First-principles data

Calculations on In4TeSe2S (P3m1) with PBE+D3(BJ) yield a unit cell volume of 238.6 Å³ and a number of atoms in the cell of 8.
Calculations on BaSrTe2 (R-3m, rhombohedral) with SG4 yield a unit cell volume (hexagonal axes) of 466.0 Å³ and a number of atoms in the cell of 12.
Calculations on yttrium tantalate (I41/amd, tetragonal) with MACE-MPA-0 (machine-learned potential) yield a unit cell volume of 364.7 Å³, a number of atoms in the cell of 24 and a volume per atom of 15.20 Å³.
Calculations on Al4PAs2Sb (I-42m, tetragonal) with SG4 yield a unit cell volume of 375.7 Å³ and a number of formula units Z of 2.
Calculations on MgYIr4 (F-43m, cubic) with PBEsol yield a unit cell volume of 405.4 Å³ and a number of atoms in the cell of 24.
With LDA, we obtain for GaAl3Sb4 (Pmm2, orthorhombic) a unit cell volume (8 atoms) of 225.9 Å³.
With r2SCAN, we obtain for Cd5Al3 (P4/mmm, tetragonal) a unit cell volume (8 atoms) of 159.7 Å³ and a volume per atom of 19.96 Å³.
With HSE06, we obtain for MgBe2As2 (P-3m1, trigonal) a unit cell volume of 79.10 Å³ and a number of formula units Z of 1.
Calculations on MgSnHg2S4 (Cm, monoclinic) with r2SCAN yield a unit cell volume (16 atoms) of 384.5 Å³.
With BEEF-vdW, we obtain for NbAu2 (P6/mmm, hexagonal) a unit cell volume of 53.70 Å³, a number of atoms in the cell of 3 and a volume per atom of 17.90 Å³.
Calculations on SrBi2ZrO6 (R-3, rhombohedral) with r2SCAN yield a unit cell volume (hexagonal axes, 30 atoms) of 491.1 Å³.
With PET-MAD-S 1.6+D3(BJ) (machine-learned potential), we obtain for Bi3SbTe6 (Cm, monoclinic) a unit cell volume (20 atoms) of 689.9 Å³.